Computed values

Within r2SCAN+rVV10, tetragonal intermetallic SrIn2Bi (space group #123) is found to have an ε1 at 633 nm of -15 and an imaginary part of the dielectric constant at a wavelength of 633 nm of 15.
Within r2SCAN + SOC, BaTiP2S8 (space group P-3) is found to have a spin splitting ΔEVB of 0.00 meV, a spin-splitting parameter α of the valence band of 0.00 eV Å, a spin splitting of the conduction band of 0.00 meV and a conduction-band spin-splitting coefficient α of 0.00 eV Å.
Ti4Sb2N (space group Pbam) was studied in r²SCAN, where its worst-axis ρ0λ equals 31.3 ×10⁻¹⁶ Ω m².
Within r²SCAN, monoclinic Sc2Mn2Sn2C (scandium manganese tin carbide) (space group #12) is found to have a net spin moment of 0.00 Bohr magnetons per atom.
Within HSE06 + SOC, electrons in CuSi2P3 (space group Cc) is found to have a thermopower at 600 K for a doping level of 1e+18 cm⁻³ of -570 μV K⁻¹, a thermopower at 600 K for a doping level of 1e+19 cm⁻³ of -375 μV K⁻¹, a thermopower at 600 K for a doping level of 1e+20 cm⁻³ of -200 μV K⁻¹ and a thermopower at 600 K for a doping level of 1e+21 cm⁻³ of -70 μV K⁻¹.
monoclinic Cd3O2S (space group #9) was studied in HSE, where its volume equals 18.8 A^3/atom.
Sc2TeO6 (space group P321) was studied in r2SCANh, of the electrons alone, at long wavelengths, where its Δn equals 0.053 and its refraction index equals 1.954.
Within r²SCAN, hexagonal intermetallic BaPd2Ag3 (space group #191) is found to have a modulus of rigidity of 33.2 GPa, a Young's modulus of 87.8 GPa, a transverse contraction ratio of 0.32, a ρ of 8.87 g/cm3, a hydrostatic bulk modulus of 81.5 GPa and a universal elastic anisotropy index of 0.18.
Within r2SCAN+D3(BJ), Br(O) in cubic Ba2SrSeO6 (space group #225) (1 in 24) is found to have a cell spin magnetic moment of 1 μ_B and a highest spin moment of any atom of 0.155 μ_B.
tetragonal Fr5CuO2Te (space group #123) (-3% biaxial strain in the (110) plane) was studied in r²SCAN, where its lowest Γ-point phonon frequency excluding acoustic modes (imaginary reported as negative) equals 25.56 1/cm.
trigonal ordered In0.5Al1.5NAs (space group #156) (+2.4% shear strain between [1-100] and [11-20]) was studied in r²SCAN, where its lowest Γ-point phonon frequency excluding acoustic modes (imaginary reported as negative) equals 58.71 1/cm.
Within HSE, Sc6GeTe3Se2 (space group C2/m) is found to have a calculated band gap of 0.00 eV.
Ca2LaNbO6 (space group Pc) was studied in r²SCAN, where its distance to the convex hull equals 0.0 meV per atom, its cohesive energy (E_coh) equals 6.53 eV/atom and its ρ equals 4.97 g/cm3.
Within r2SCAN+U, tetragonal Ni(VO)2(PO4)2·4H2O (space group #87) is found to have a Bader partial charge averaged over Ni sites of 1.44 e, a Bader partial charge averaged over V sites of 2.18 e, a Bader partial charge averaged over H sites of 0.64 e, a Bader partial charge averaged over P sites of 3.89 e and a Bader partial charge averaged over O sites of -1.33 e.
monoclinic intermetallic V2RhPd6 (space group #12) was studied in r²SCAN, where its bulk modulus B0 equals 185 GPa.
monoclinic TiMoSb4 (titanium molybdenum antimonide) (space group #8) was studied in r²SCAN, where its imaginary part of the dielectric constant due to interband transitions at 0.5 eV equals 24, its imaginary part of the dielectric constant due to interband transitions at 0.75 eV equals 19, its imaginary part of the dielectric constant due to interband transitions at 1 eV equals 19, its imaginary part of the dielectric constant due to interband transitions at 1.25 eV equals 22, its imaginary part of the dielectric constant due to interband transitions at 1.5 eV equals 24 and its imaginary part of the dielectric constant due to interband transitions at 2 eV equals 23.